DFT results

Compound & Symmetry & Case & Functional & Remark & Result & lab value \\
\hline
Sn2Pt7Ba3 & R-3m, no. 166 & Mössbauer hyperfine parameters of 119Sn & r2SCAN & - & isomeric shift of Sn referred to CaSnO3 or SnO2 1.66 mm/s; quadrupole splitting ΔEQ of Sn 0.93 mm/s; electric field gradient (EFG) Vzz at tin nuclei -11.2 ×10²¹ V/m²; η of the EFG at Sn 0.00 & - \\
HfCeSr2O6 & P2_1/c, no. 14 & temperature: 300 & HSE06 & - & phonon thermal conductivity κph at 300 K in the best heat-conducting direction, calculated with HSE06 3.28 W/m-K; isotropic average of κl at 300 K in the absence of isotopic disorder (HSE06 Boltzmann transport calculation) 3.20 W/m-K; relative contribution of four-phonon processes to the scattering of heat-carrying modes at 300 K, from the Boltzmann transport equation with HSE06 11.9 %; Λ at κ_cum/κL = 0.5 (HSE06 phonon BTE, 300 K) 28.6 nm; lattice thermal conductivity along the a axis at 300 K from the Boltzmann transport equation with HSE06 3.26 W/m-K; bb component of the lattice thermal conductivity tensor at 300 K (BTE with HSE06 force constants) 3.08 W/m-K & - \\
Zr2N2Se & P63/mmc & +0.5% biaxial strain in the (0001) plane & PBEsol & - & frequency of the lowest Γ-point optical mode (negative values denote imaginary frequencies) 73.96 cm⁻¹ & - \\
BiLaO4 & C2/c, no. 15 & La interstitial (La(i)) & r2SCAN with HSE06 band edges & further charges may be stable & transition level (+1/+3) above Ev 1.86 eV & - \\
Hf4YN6 & Cmcm, no. 63 & - & r2SCAN & - & plasma energy 3.05 eV; RMS Fermi velocity 6.78 ×10⁵ m/s; resistivity–mean free path product (ρλ) 38.9 ×10⁻¹⁶ Ω m²; lowest plasma frequency ωp 1.68 eV; ωp,max 4.63 eV; ρλ product along the best axis 18.0 ×10⁻¹⁶ Ω m² & - \\
InCa2SbO6 & C2/m, no. 12 & +1.6% biaxial strain in the (100) plane & PBEsol & - & V/N 12.9 A^3/atom & - \\
alpha-PbO2-type stannic oxide & - & - & r2SCAN+rVV10 & - & formation enthalpy -1.94 eV per atom & SnO2 (rutile, P42/mnm): formation enthalpy = -138.8 kcal/mol \\
ZnErCsTe3 & Cmcm, no. 63 & - & HSE06 & 4f levels left out & calculated VBM–CBM gap 2.08 eV & band gap = 2.12 eV (orthorhombic, approximate) \\
Y3AuSe2 & Immm & - & r2SCAN+rVV10 & - & mean imaginary part of the interband dielectric function from 800 to 2500 nm 14 & - \\
SrTeO4 (strontium tellurate) & Pbcn, no. 60 & F on the O site (F(O)), site 8d at 0.21 0.33 0.13, in the growth that favours it most & r2SCAN with HSE06 band edges & - & formation energy (EF = Eg/2) 0.42 eV & - \\
U3PaK4Se8 & R-3m, no. 166 & - & r2SCAN+rVV10 & - & abs(m_spin) on Pa (SOC) 1.17 μB; abs(m_spin) on U (SOC) 2.51 μB; total spin moment (SOC included) 10.59 μB per formula unit & - \\
RuInSbO6 & P4_2nm, no. 102 & - & r2SCAN & - & band gap pressure coefficient -0.3 meV/GPa; calculated ∂Eg/∂(ln V) 0.07 eV; calculated slope of the minimum direct gap vs. ln(V/V0) -0.10 eV; slope of ln(magnetic moment) vs. ln(volume) 0.19; bulk modulus (K) 212 GPa & - \\
La3PS6 & Cmc2_1, no. 36 & - & r2SCAN+rVV10 & - & me* 2.60 m_e & - \\
a-Si0.86B0.14Ox & - & - & r2SCAN+rVV10 & a learned potential made the glass; this method failed its lab check; its conductivities tend to be low & AF thermal conductivity at 600 K 1.06 W/m-K & - \\
In7Rh4La3 & C2/m, no. 12 & - & r2SCAN & - & formation enthalpy -0.68 eV per atom & - \\
SrB6 (strontium boride) & Pm-3m, no. 221 & holes & HSE06 + spin-orbit coupling & - & thermoelectric power at 300 K and a carrier density of 1e+18 cm⁻³ 484 μV/K; thermoelectric power at 300 K and a carrier density of 1e+19 cm⁻³ 290 μV/K; thermoelectric power at 300 K and a carrier density of 1e+20 cm⁻³ 120 μV/K; thermoelectric power at 300 K and a carrier density of 1e+21 cm⁻³ 38 μV/K & - \\
V5Cs3O14 & P31m, no. 157 & - & r2SCAN & - & band gap pressure coefficient 22.0 meV/GPa; calculated ∂Eg/∂(ln V) -0.65 eV; calculated slope of the minimum direct gap vs. ln(V/V0) -0.51 eV; bulk modulus (K) 29.6 GPa & - \\
hexagonal terbium(III) hydroxide & - & - & r2SCAN & - & shear modulus μ 34.9 GPa; E 92.0 GPa; lateral contraction ratio ν 0.32; density ρ 5.74 g cm⁻³; bulk modulus (K) 81.8 GPa; AU 0.27 & density = 5.72 g/cm³ \\
TaClF8 & Pcca & - & r2SCAN+rVV10 & - & calculated VBM–CBM gap 4.00 eV & - \\
AlIn7As8 & F-43m, no. 216 & - & r2SCAN+rVV10 and r2SCAN & - & Fröhlich α (electrons) 0.058; electron polaron binding energy Ep 1.7 meV; electron polaron effective mass 0.030 m_e; Frohlich coupling strength for holes 0.228; polaron binding energy Ep (holes) 6.8 meV & - \\
AlCoFeSi & Pmmm, no. 47 & - & HSE06 & - & max abs(m) in Co atomic spheres 1.02 μB; max abs(m) in Fe atomic spheres 0.80 μB & - \\
trigonal silver subfluoride (10-10)/trigonal magnesium bromide (0001) junction, lattice match 2 & - & - & r2SCAN+rVV10 & - & shortest interfacial contact distance 2.94 Å; dipole potential step across the interface 0.772 eV & - \\
Ru2CrSb & Fm-3m & - & r2SCAN & - & magnetic moment 0.00 Bohr magnetons per atom & - \\
Pr2I6O18 & P2_1/c, no. 14 & - & r2SCAN & - & me* at 10° from the (100) plane normal 2.3 m_e; electron mass parallel to the b-axis 2.6 m_e; effective electron mass at 10° to the c direction 4.4 m_e & - \\